MACE-MPA-0 (machine-learned potential) run on Ge2 Si1 Sn1 (P3m1) finished: volume of the unit cell = 202.8 Å³, number of atoms in the cell = 8, volume per atom = 25.36 Å³
r2SCAN+U run on MgFe2Al2GeV2O12 (R3) finished: unit cell volume (hexagonal axes, Z = 3) = 579.6 Å³
r2SCAN+U run on As2 Ba1 Co1 O8 (R3̄) finished: unit cell volume (hexagonal axes) = 469.4 Å³, number of atoms in the cell = 36
r2SCAN+rVV10 run on Ga1 I4 Na1 (Pc) finished: cell volume V = 493.4 Å³, number of formula units Z = 2
DFT-LDA run on Be1 Te4 Zn3 (P3m1) finished: volume of the unit cell = 202.8 Å³, number of atoms in the cell = 8
r2SCAN+SOC run on HfZrRh6 (P4/mmm) finished: conventional cell volume (8 atoms) = 120.7 Å³
DFT (r2SCAN) run on Co1 Mo1 Ni2 (F4̄3m) (remark: doubtful) finished: volume of the unit cell (Z = 4) = 190.0 Å³, volume per atom = 11.87 Å³
HSE06+D3 run on BiGaO3 (Pc) finished: cell volume V = 125.9 Å³, number of formula units Z = 2
DFT (r2SCAN) run on Ge3 Pd1 Sc4 (Pmm2) finished: volume of the unit cell = 153.6 Å³, number of atoms in the cell = 8
PBEsol+D3(BJ) run on Cu2 O1 (Pn3̄m) finished: cell volume V (Z = 2) = 74.71 Å³
CHGNet 0.3.0 (machine-learned potential) run on VF2 (P42/mnm) finished: conventional cell volume = 79.14 Å³, number of formula units Z = 2
hybrid DFT (HSE06) run on Au3 Pt1 (P4/mmm) finished: volume of the conventional unit cell = 67.58 Å³, number of formula units Z = 1
DFT (PBEsol) run on Mg2 O6 Si1 Sn1 (R3) finished: cell volume V (hexagonal axes) = 294.8 Å³, number of formula units Z = 3
vdW-DF2 run on Tl3AsSe3 (R3m) finished: cell volume (hexagonal axes, 21 atoms) = 728.1 Å³, volume per atom = 34.67 Å³
HISS run on Al1 In1 La4 O1 (I4mm) finished: unit cell volume (14 atoms) = 419.0 Å³
DFT-LDA run on Al1 In3 P1 Sb3 (P3m1) finished: volume of the conventional unit cell = 240.5 Å³, number of formula units Z = 1
PET-MAD-S 1.6 (machine-learned potential) run on HfSiC2 (R3m) finished: unit cell volume (hexagonal axes) = 157.1 Å³, number of formula units Z = 3
vdW-DF-C09 run on Cd2 Hg1 Te4 Zn1 (Cm) finished: cell volume V = 518.2 Å³, number of atoms in the cell = 16, volume per atom = 32.39 Å³
DFT (r2SCAN) run on Cr3 N1 (P6₃22) finished: unit cell volume (Z = 2) = 80.02 Å³, volume per atom = 10.00 Å³
DFT (r2SCAN) run on Co1 Fe1 Ga1 V1 (F4̄3m) finished: unit cell volume = 189.6 Å³, number of atoms in the cell = 16
DFT (r2SCAN) run on Ge3 Ta2 Zr1 (P2₁/c) finished: unit cell volume = 1264 Å³, number of atoms in the cell = 72, volume per atom = 17.56 Å³
DFT (r2SCAN) run on C1 Nb3 (Pmmn) finished: conventional cell volume = 122.4 Å³, number of formula units Z = 2
DFT (r2SCAN) run on Br5 Cl1 Cs2 Zr1 (I4mm) finished: unit-cell volume (18 atoms) = 650.8 Å³, volume per atom = 36.15 Å³
MACE-MPA-0+D3(BJ) (machine-learned potential) run on La1 O3 Y1 (C2/m) finished: unit-cell volume = 299.0 Å³, number of formula units Z = 4